DFT results

Within DFT-r2SCAN, MgZn3O4 (#8) is found to have an αV/3 at 1300 K of 6.7 ×10⁻⁶ K⁻¹.
MnWO4 (P2/c) was studied in r2SCAN+U, where its αV/3 at 1000 K equals 9.2 ×10⁻⁶ K⁻¹ and its αV/3 at 1300 K equals 9.3 ×10⁻⁶ K⁻¹.
Experiment gives Ru (hcp, P63/mmc) a linear thermal expansion coefficient of 6.4 10⁻⁶/K. Ru (#194) was studied in DFT-r2SCAN, where its αV/3 at 100 K equals 5.4 ×10⁻⁶ K⁻¹, its αV/3 at 200 K equals 7.6 ×10⁻⁶ K⁻¹, its αV/3 at 300 K equals 8.1 ×10⁻⁶ K⁻¹, its αV/3 at 400 K equals 8.4 ×10⁻⁶ K⁻¹, its αV/3 at 500 K equals 8.5 ×10⁻⁶ K⁻¹ and its αV/3 at 700 K equals 8.7 ×10⁻⁶ K⁻¹.
Within DFT-r2SCAN, α-Ti (P63/mmc) is found to have an αV/3 at 1000 K of 8.3 ×10⁻⁶ K⁻¹ and an αV/3 at 1300 K of 8.6 ×10⁻⁶ K⁻¹.
Mg3BN3 (#123) was studied in DFT-r2SCAN, where its αV/3 at 100 K equals 4.1 ×10⁻⁶ K⁻¹, its αV/3 at 200 K equals 9.2 ×10⁻⁶ K⁻¹, its αV/3 at 300 K equals 11.5 ×10⁻⁶ K⁻¹, its αV/3 at 400 K equals 12.5 ×10⁻⁶ K⁻¹, its αV/3 at 500 K equals 13.1 ×10⁻⁶ K⁻¹ and its αV/3 at 700 K equals 13.7 ×10⁻⁶ K⁻¹.
Within DFT-r2SCAN, Si5O(PO4)6 (#148) is found to have an αV/3 at 100 K of 1.0 ×10⁻⁶ K⁻¹, an αV/3 at 200 K of 2.7 ×10⁻⁶ K⁻¹, an αV/3 at 300 K of 4.0 ×10⁻⁶ K⁻¹, an αV/3 at 400 K of 4.8 ×10⁻⁶ K⁻¹, an αV/3 at 500 K of 5.4 ×10⁻⁶ K⁻¹ and an αV/3 at 700 K of 6.0 ×10⁻⁶ K⁻¹.
Within DFT-r2SCAN, HfNiSi (#62) is found to have an αV/3 at 1000 K of 9.2 ×10⁻⁶ K⁻¹ and an αV/3 at 1300 K of 9.2 ×10⁻⁶ K⁻¹.
2H-NbSe2 (P63/mmc) was studied in r2SCAN+rVV10, where its αV/3 at 1000 K equals 8.6 ×10⁻⁶ K⁻¹ and its αV/3 at 1300 K equals 8.4 ×10⁻⁶ K⁻¹.
Within r2SCAN+rVV10, In7GaP8 (#216) is found to have an αV/3 at 1000 K of 5.5 ×10⁻⁶ K⁻¹ and an αV/3 at 1300 K of 5.6 ×10⁻⁶ K⁻¹.
Fe2Al9 (#14) was studied in DFT-r2SCAN, where its αV/3 at 100 K equals 9.2 ×10⁻⁶ K⁻¹, its αV/3 at 200 K equals 14.1 ×10⁻⁶ K⁻¹, its αV/3 at 300 K equals 15.6 ×10⁻⁶ K⁻¹, its αV/3 at 400 K equals 16.2 ×10⁻⁶ K⁻¹, its αV/3 at 500 K equals 16.5 ×10⁻⁶ K⁻¹ and its αV/3 at 700 K equals 16.7 ×10⁻⁶ K⁻¹.
MgTa2O6 (P42/mnm) was studied in DFT-r2SCAN, where its αV/3 at 1000 K equals 8.7 ×10⁻⁶ K⁻¹ and its αV/3 at 1300 K equals 8.8 ×10⁻⁶ K⁻¹.
Within DFT-r2SCAN, Ca2SnO4 (#55) is found to have an αV/3 at 1000 K of 11.6 ×10⁻⁶ K⁻¹ and an αV/3 at 1300 K of 11.7 ×10⁻⁶ K⁻¹.
Within r2SCAN+rVV10, hexagonal Sb2Te (P-3m1) is found to have an αV/3 at 100 K of 13.5 ×10⁻⁶ K⁻¹, an αV/3 at 200 K of 14.5 ×10⁻⁶ K⁻¹, an αV/3 at 300 K of 14.7 ×10⁻⁶ K⁻¹, an αV/3 at 400 K of 14.7 ×10⁻⁶ K⁻¹ and an αV/3 at 500 K of 14.7 ×10⁻⁶ K⁻¹.
Mg8Rh4B (#227) was studied in DFT-r2SCAN, where its αV/3 at 100 K equals 6.1 ×10⁻⁶ K⁻¹, its αV/3 at 200 K equals 9.8 ×10⁻⁶ K⁻¹, its αV/3 at 300 K equals 11.0 ×10⁻⁶ K⁻¹, its αV/3 at 400 K equals 11.6 ×10⁻⁶ K⁻¹, its αV/3 at 500 K equals 11.9 ×10⁻⁶ K⁻¹ and its αV/3 at 700 K equals 12.1 ×10⁻⁶ K⁻¹.
Sc5Ge3 (P63/mcm) was studied in DFT-r2SCAN, where its αV/3 at 100 K equals 6.6 ×10⁻⁶ K⁻¹, its αV/3 at 200 K equals 9.8 ×10⁻⁶ K⁻¹, its αV/3 at 300 K equals 10.7 ×10⁻⁶ K⁻¹, its αV/3 at 400 K equals 11.1 ×10⁻⁶ K⁻¹, its αV/3 at 500 K equals 11.3 ×10⁻⁶ K⁻¹ and its αV/3 at 700 K equals 11.6 ×10⁻⁶ K⁻¹.